First-principles data

According to r²SCAN+rVV10, Ir(111) deposited on C-terminated W₂C(110) (remark: this method failed its lab check) has a work of separation of 3.92 J/m2, a W_adh (upper limit 2 × metal surface energy) of 3.92 J/m2 and a contact angle (CA) of 70 deg.
At the DFT-r2SCAN level, Cd₃In₂GaP₃Se₃ (space group Cm) shows a min. optical phonon freq. at Γ (imag. as negative) of 45.30 1/cm.
At the DFT-HSE06 level, Hᵢ in scandium niobium oxide (Sc₁₁Nb₃O₂₄) (space group P1) (remark: further charges may be stable) shows a (+/−) transition level above the valence band of 3.83 eV and a (+/−) transition level below the conduction band of 0.97 eV.
At the DFT-r2SCAN level, Sr₂Pt₃Al₅ intermetallic (space group Ibam) shows a real part of the dielectric constant at a wavelength of 633 nm of -7.1 and an Im(ε) at 633 nm of 14.
According to DFT-r2SCAN, lanthanum manganese nitride (La₃Mn₂N₆) (space group I4/mmm) has an interband part of Im ε(ω) at a photon energy of 0.5 eV of 18, an interband part of Im ε(ω) at a photon energy of 0.75 eV of 9.2, an interband part of Im ε(ω) at a photon energy of 1 eV of 3.8, an interband part of Im ε(ω) at a photon energy of 1.25 eV of 4.7, an interband part of Im ε(ω) at a photon energy of 1.5 eV of 6.2 and an interband part of Im ε(ω) at a photon energy of 2 eV of 7.7.
According to DFT-PBEsol, CoCrN2 (space group P63mc) (on the lattice of CoMoN2) has a min. optical phonon freq. at Γ (imag. as negative) of 87.31 1/cm.
At the DFT-r2SCAN level, the (010) surface of Ag2HgGeS4 (space group Pc) (ending in 2 S over AgHg) shows an isotropic part of the surface stress tensor (positive for tension) of 0.3 N/m.
According to DFT-r2SCAN, NiIrCuGa intermetallic (space group Pmmm) has a Fermi-level density of states g(E_F) in the presence of SOC of 0.68 per eV per atom.